Computed values

PtIr$_{5}$ in Cmmm, No. 65, (001) biaxial strain, ε = +1%
functional: r2SCAN
longest distance from Ir to its first shell of neighbours: 2.797 Å
strain normal to the (001) plane: -0.835 %